{"compound": "Ag5Zn3", "space_group": "Amm2", "method": "PET-OMat-S (machine-learned potential)", "cell volume V (16 atoms) [Å³]": 266.7, "volume per atom [Å³]": 16.67}
{"compound": "YLuO3", "space_group": "Pnma", "method": "r2SCAN+D3(BJ)", "unit cell volume (Z = 4) [Å³]": 267.0}
{"compound": "L21 Ni2MnSn", "method": "DFT-LDA", "unit cell volume [Å³]": 204.0, "number of atoms in the cell": 16}
{"compound": "Ca2ZnTe3", "space_group": "P-3m1", "method": "r2SCAN meta-GGA", "unit-cell volume (Z = 1) [Å³]": 176.7}
{"compound": "WB6O12", "space_group": "R-3", "method": "r2SCAN meta-GGA", "conventional cell volume (hexagonal axes) [Å³]": 633.8, "number of formula units Z": 3}
{"compound": "HfZr2", "space_group": "P-6m2", "method": "r2SCAN meta-GGA", "unit cell volume (3 atoms) [Å³]": 68.55}
{"compound": "BaCdOS", "space_group": "Cmcm", "method": "DFT (PBEsol)", "volume of the unit cell (Z = 4) [Å³]": 335.4}
{"compound": "SrCaWO5", "space_group": "P212121", "method": "r2SCAN meta-GGA", "cell volume V (32 atoms) [Å³]": 421.8}
{"compound": "MgNi(CN)2", "space_group": "R-3m", "method": "r2SCAN meta-GGA", "unit-cell volume (hexagonal axes, 18 atoms) [Å³]": 211.7}
{"compound": "thiospinel CuTi2S4", "method": "r2SCAN meta-GGA", "volume of the conventional unit cell (Z = 8) [Å³]": 993.7}
{"compound": "FePt2Cd", "space_group": "P4/mmm", "method": "PET-OMat-S (machine-learned potential)", "unit cell volume [Å³]": 63.23, "number of formula units Z": 1}
{"compound": "TiSnS", "space_group": "P3m1", "method": "DFT (PBE)", "unit cell volume (3 atoms) [Å³]": 63.78}